- ZrO2 (Pbcn): r2SCAN total spin moment 0.00 μB/formula unit
- jacobsite (MnFe2O4): PBE+U total spin moment 5.00 μB/formula unit
- KReCl5F (I4mm): PBEsol (remark: another spin order may be lower) total spin moment 2.0 μB/formula unit
- AgBiRuO4 (Pnma): r2SCAN+rVV10 total spin moment 0.00 μB/formula unit
- BiCo2F9 (P321): rSCAN (remark: another spin order may be lower) total spin moment 8.00 μB/formula unit
- B2 VFe: r2SCAN total spin moment 0.79 μB/formula unit
- UNi4In (F-43m): LDA total spin moment 0.00 μB/formula unit
- V6RhGa (Pm-3): r2SCAN total spin moment 0.00 μB/formula unit
- MoPt2Te6 (C2/m): MGGAC (remark: another spin order may be lower) total spin moment 2.63 μB/formula unit
- (CO2)(BCl3) (P6_3/mmc): r2SCAN+rVV10 total spin moment 0.00 μB/formula unit
- BaSc2Zr3C5 (C2/m): r2SCAN total spin moment 0.00 μB/formula unit
- Ca2CrO3I (P4/nmm): LDA (remark: another spin order may be lower) total spin moment 3.00 μB/formula unit
- Tl3AsS3 (R3m): r2SCAN+rVV10 total spin moment 0.00 μB/formula unit
- CsMgInBi2 (I-4m2): r2SCAN+rVV10 total spin moment 0.00 μB/formula unit
- Na3Ni2PdO6 (C2/m): r2SCAN+U total spin moment 0.00 μB/formula unit
- InAs: r2SCAN+rVV10 total spin moment 0.00 μB/formula unit
- InMnVBr6 (P312): r2SCAN (remark: another spin order may be lower) total spin moment 7.03 μB/formula unit
- LiMnNbO4 (P4_322): LAK (remark: another spin order may be lower) total spin moment 5.00 μB/formula unit
- LiCu5As2S8 (Pm): r2SCAN total spin moment 0.00 μB/formula unit
- Mn7P4 (P-6m2): r2SCAN (remark: other calculations of this phase find no net moment) total spin moment 18.96 μB/formula unit
- NiRuTaO6 (Cmmm): r2SCAN+U total spin moment 0.00 μB/formula unit
- BaSrYTaO6 (R3): r2SCAN total spin moment 0.00 μB/formula unit
- Ba3Sr3Cr5O15 (P1): r2SCAN (remark: another spin order may be lower) total spin moment 12.01 μB/formula unit
- BaAuIn (Pnma): PBE total spin moment 0.00 μB/formula unit
- MgCrC2O6 (C2/m): HSE06+D3 total spin moment 0.00 μB/formula unit
- Li4Zn3Pb (I-42d): r2SCAN total spin moment 0.00 μB/formula unit
- FeIr4 (I4/m): HSE06 (remark: not the ground state) total spin moment 4.1 μB/formula unit
- MnCoSi4 (I4/m): r2SCAN total spin moment 0.87 μB/formula unit
- K2NiP2O7 (P21212): r2SCAN total spin moment 0.00 μB/formula unit
- ScGaO3 (R-3): r2SCANh total spin moment 0.00 μB/formula unit
- RaPuO4(OH)·H2O (P-1): r2SCAN+U total spin moment 0.00 μB/formula unit
- Ag31Cu(SO4)8Te8 (P1): r2SCANh total spin moment 0.00 μB/formula unit